Calculated properties

compound; space group; system; method; result
Na2CaV4O12; P4/nbm; -; r2SCAN; "phonon cutoff frequency 1024 1/cm; frequency of the uppermost LO branch as q → 0 1017 1/cm; average phonon wavenumber 387 1/cm; Debye temperature from the mean lattice vibrational frequency 742 K; maximum phonon gap 122 1/cm; ZPE 71.9 meV atom⁻¹"
InB3Sb2As2; Amm2; ε_biax = -4.5% in the (001) plane; PBEsol; lowest zone-centre optic mode frequency (negative when imaginary) 35.53 1/cm
Ag2Rh5; I4/mmm; -; PBEsol; heat of formation 0.09 eV atom⁻¹
Cs3LaSb2O6; P-3m1; -; r2SCAN; "m_h (∥ ab) 2.0 m₀; hole eff. mass (c direction) 1.5 m₀"
Rb2HgS2; Pbcm; -; r2SCAN+rVV10; heat of formation -1.00 eV atom⁻¹
In6O; R-3m; -; PBEsol; volume per atom 30.4 Å³ per atom
NaEr(SO4)2; P21/m; -; r2SCAN; "phonon cutoff frequency 1315 1/cm; frequency of the uppermost LO branch as q → 0 1315 1/cm; average phonon wavenumber 485 1/cm; Debye temperature from the mean lattice vibrational frequency 930 K; maximum phonon gap 301 1/cm; ZPE 90.2 meV atom⁻¹"
RbCl3; R-3m; Se incorporated on the Cl sublattice (4-fold site), sublattice concentration 1/24; HSE06; "total spin magnetic moment of the cell 1 μ_B; max. atomic spin moment m_s 0.386 μ_B"
In2SiPo; I-42d; (110) surface plane; r2SCAN+rVV10; E_surf 0.59 J/m^2
YMnGa; Pnma; -; r2SCAN; (ρλ)_max (worst transport axis) 52.7 ×10⁻¹⁶ Ω m²
Zr4Fe2Al5; P2/m; -; r2SCAN; volume per atom 18.1 Å³ per atom
V6AlSn; Pm-3; -; r2SCAN; "optical reflectivity R at 450 nm 54 %; optical reflectivity R at 550 nm 58 %; optical reflectivity R at 633 nm 55 %; optical reflectivity R at 650 nm 55 %"